Simulation summary

[r2SCAN+D3] non-crystalline Ge0.3Si0.15Se0.495S0.055 (remark: a learned potential made the glass): energy of formation (E_form) = -0.232 eV atom⁻¹
[DFT (r2SCAN)] non-crystalline SiAlScOxNy (Si:Al:Sc = 61:29:10, O:N = 76:24) (remark: a learned potential made the glass): energy of formation (E_form) = -2.522 eV atom⁻¹
[r2SCAN+D3] non-crystalline As0.31Se0.69 (remark: a learned potential made the glass): energy of formation (E_form) = -0.005 eV atom⁻¹
[DFT (r2SCAN)] amorphous Si67Sr16Ta10Ti7 oxynitride with 23% N (remark: a learned potential made the glass): energy of formation (E_form) = -2.531 eV atom⁻¹
[r2SCAN+D3] non-crystalline Ge0.24Sb0.2Te0.056Se0.504 (remark: a learned potential made the glass): energy of formation (E_form) = -0.141 eV atom⁻¹
[DFT (r2SCAN)] non-crystalline Al0.39Ta0.35Si0.26O1.98 (remark: a learned potential made the glass): energy of formation (E_form) = -2.988 eV atom⁻¹
[DFT (r2SCAN)] Al–Ta–Si–O glass (24.4 at.% Al, 9 at.% Ta, 2.5 at.% Si and 64.1 at.% O) (remark: a learned potential made the glass): energy of formation (E_form) = -3.047 eV atom⁻¹
[DFT (r2SCAN)] non-crystalline Si0.78Al0.12Ti0.1O1.94 (remark: a learned potential made the glass): energy of formation (E_form) = -2.934 eV atom⁻¹